First-principles data

SrPbZr₂Se₆ in Pmn2₁, orthorhombic by SevenNet-l3i5 (machine-learned potential) (remark: doubtful: the cell and its end members may not have kept one structure) → mixing energy relative to SrZrSe₃ and PbZrSe₃ in the Pnma structure 16.80 meV atom⁻¹